orthorhombic Na2PtS2 (sodium platinum sulfide) (Cmc2_1)
functional: optB86b-vdW
unit cell volume (20 atoms): 399.2 Å³
volume per atom: 19.96 Å³

FeSi-type GaPd
functional: DFT (r2SCAN)
volume of the unit cell (Z = 4): 118.7 Å³

hexagonal InGaTe2 (indium gallium telluride) (P6_3mc)
functional: PBE+D3(BJ)
volume of the unit cell (8 atoms): 260.7 Å³

tetragonal Ag2InGaTe4 (silver indium gallium telluride) (I-4)
functional: HSE06+D3
unit cell volume: 492.2 Å³
number of formula units Z: 2

orthorhombic BaCuIn2 intermetallic (Cmcm)
functional: DFT (r2SCAN)
volume of the conventional unit cell: 435.7 Å³
number of atoms in the cell: 16

monoclinic Zr6C2N (C2/m)
functional: DFT (r2SCAN)
volume of the unit cell (Z = 2): 305.1 Å³

TiMo2B6 (R-3m)
functional: DFT (r2SCAN)
unit cell volume (hexagonal axes): 240.3 Å³
number of atoms in the cell: 27

Co2PtNi8 (C2/m)
functional: EAM (force field)
unit-cell volume: 244.2 Å³
number of atoms in the cell: 22

Mg4TeSe3 (P-6m2)
functional: DFT (r2SCAN)
volume of the unit cell: 175.8 Å³
number of formula units Z: 1
volume per atom: 21.98 Å³

hexagonal MoPd5 intermetallic (P-62m)
functional: DFT (r2SCAN)
volume of the conventional unit cell (Z = 1): 89.38 Å³

trigonal PtCs2C6N6 (P-31m)
functional: DFT (PBEsol)
volume of the unit cell (15 atoms): 385.3 Å³
volume per atom: 25.69 Å³

monoclinic Cd2NaSb5O14 (C2)
functional: DFT (r2SCAN)
unit cell volume (Z = 2): 554.8 Å³
volume per atom: 12.61 Å³